First-principles data

- Ag2HgGeTe3Se (Cm): r2SCAN+rVV10 shifted to the HSE06 gap refractive index (589 nm, nearly ⊥ ab plane) 3.22, refractive index at 589 nm in a direction 9° from the a axis 3.09, refractive index for 589 nm light polarised parallel to the b-axis 3.58
- UNiAs2 (uranium nickel arsenide) (No. 129): r2SCAN shear modulus μ 43 GPa
- GaIrPdSnSr (No. 129): r2SCAN Bader volume averaged over Sr sites 18.3 Å^3, Bader volume averaged over Ir sites 23.8 Å^3, Bader volume averaged over Pd sites 24.7 Å^3, Bader volume averaged over Ga sites 14.9 Å^3, Bader volume averaged over Sn sites 23.1 Å^3
- Ag3MnCr2Se6 (C2/m): r2SCAN volume dependence of the magnetic moment, ∂ln m/∂ln V 0.44, bulk modulus (K) 74.0 GPa